formula & symmetry & theory & remark & undoped Seebeck coefficient with scattering by density of states (900 K) [μV/K] \\
\hline
triclinic LaCuW2O8 & No. 2 & r2SCAN+SOC & The undoped crystal's own electrons and holes change the coefficient by 10 μV/K or more up to 10¹⁸ per cm³ at 900 K, and the second set's often at heavier doping and lower temperature too. Those values hang on the gap, and on giving electrons and holes the same relaxation time. r2SCAN usually makes a gap too narrow. HSE06 gives these bands a gap of 2.64 eV & -37 \\